Simulation summary

Y6ZnS4 in Cmcm / r2SCAN meta-GGA / unscreened intraband plasma energy: 2.60 eV / lowest of the three principal unscreened plasma energies: 2.20 eV / lowest volume plasmon energy E_p: 15.04 eV / quasi-static Q_LSPR (−ε_1/ε_2) at 633 nm: 0.64 / total solar absorptance of an opaque surface: 45 % / T_vis of a 10 nm film: 50 %
rhombohedral dibismuth tritelluride, Bi monovacancy / HSE06 hybrid DFT / (3+/+) charge transition level above the VBM: 0.03 eV / (3+/+) charge transition level below the CBM: 0.84 eV / (+/3-) charge transition level above the VBM: 0.41 eV / (+/3-) charge transition level below the CBM: 0.45 eV
Sb2(SO4)3 in P21/c, interstitial Cu, in the growth that favours it most / r2SCAN with HSE06 band edges / formation energy with the Fermi level at midgap: 1.48 eV
anorthite (CAS2) in P1̄ / r2SCAN meta-GGA / n(Al 3p) per atom summed over filled states: 0.7 / mean energy of the filled aluminum 3p states measured from the valence band edge: -3.42 eV / n(Si 3p) per atom summed over filled states: 0.9 / mean energy of the filled silicon 3p states measured from the valence band edge: -3.91 eV / n(O 2p) per atom summed over filled states: 5.2 / mean energy of the filled oxygen 2p states measured from the valence band edge: -2.34 eV
CsAu3S2 in P-3m1 / WC (remark: doubtful: it includes the strain energy of another functional's geometry) / formation energy per atom: -0.4 eV/atom
WP₂(010) deposited on Ni₃C(011̄2) / r2SCAN+rVV10 / work of separation: 3.27 J m⁻² / minimum distance across the interface d_min: 2.11 Å / junction contact potential: 0.46 eV
Ba2AgSbO6 in I4/m / r2SCAN meta-GGA / calculated direct band gap deformation potential ∂E_g,dir/∂ln V: -1.09 eV / B: 108 GPa
cubic TmNiSb in F4̄3m / r2SCAN meta-GGA / energy separation between the two highest valence bands: 0.00 eV
rhombohedral NaIBr₆ in R3̄ / DFT (PBEsol) / C33: 22.37 GPa / C44: 4.46 GPa / Voigt-Reuss-Hill Poisson ratio ν_VRH: 0.321 / aggregate compressional wave velocity V_P: 2.183 km s⁻¹ / isotropic aggregate V_S: 1.121 km s⁻¹ / Debye temperature (elastic): 117.7 K
Mn2AlCr3S8 in R-3m / r2SCAN meta-GGA / bulk modulus B_0: 89 GPa
Sc3ZrRh4 in R-3m / r2SCAN meta-GGA / C_abs/V of a small sphere in water (400–700 nm): 19 μm²/μm³ / C_abs/V of a small sphere in water (700–1350 nm): 7.2 μm²/μm³
Ac2O2(CN2) in P-3m1 / r2SCAN meta-GGA / V_zz(Ac): 20.3 ×10²¹ V/m² / Ac quadrupolar asymmetry parameter η_Q: 0.00 / V_zz(C): -4.02 ×10²¹ V/m² / C quadrupolar asymmetry parameter η_Q: 0.00 / V_zz(O): -0.37 ×10²¹ V/m² / O quadrupolar asymmetry parameter η_Q: 0.00
OII-hafnium dioxide, C dopant on an O site, Wyckoff 4c, x = 0.48, y = 0.25, z = 0.84, in the chemical potential limit that most favors the defect / r2SCAN with HSE06 band edges / E_form at the VBM (q = +4): -5.52 eV / E_form at the VBM (q = +3): -3.46 eV / E_form at the VBM (q = -1): 6.69 eV / E_form at the VBM (q = -2): 9.90 eV
rhombohedral NiGe(BO₃)₂ in R3̄ / r2SCAN+U / calculated smallest valence-to-conduction band separation at the same k-point: 4.62 eV
Hf2Pt3Ag in P4mm / r2SCAN meta-GGA / interband imaginary permittivity ε″ at 0.5 eV: 17 / interband imaginary permittivity ε″ at 0.75 eV: 11 / interband imaginary permittivity ε″ at 1 eV: 15 / interband imaginary permittivity ε″ at 1.25 eV: 18 / interband imaginary permittivity ε″ at 1.5 eV: 12 / interband imaginary permittivity ε″ at 2 eV: 7.2
amorphous Si56B25Al10Li9 oxide / r2SCAN+rVV10 (remark: a learned potential made the glass) / longitudinal acoustic velocity: 5.24 km s⁻¹ / transverse speed of sound: 3.13 km s⁻¹